Calculations on a (110)-oriented AlWTaTi surface (space group F-43m) (4.5 Å film) with r2SCAN+SOC yield a work function of 4.28 eV.
Calculations on antiperovskite InSc3C (space group Pm-3m) with DFT (PBEsol) yield a bulk modulus of 106 GPa.
With r2SCAN+rVV10 shifted to the HSE06 gap, we obtain for NpNaBr4 (space group Imma) a refractive index at long wavelengths of 1.79, an electronic permittivity of 3.21, a refractive index at 589 nm of 1.84, a birefringence at long wavelengths of 0.097, a birefringence at 589 nm of 0.133 and a Abbe number of 20.
With DFT (r2SCAN), we obtain for Ga4Ge3 (space group C2/m) a volume of 21.2 Å³ per atom.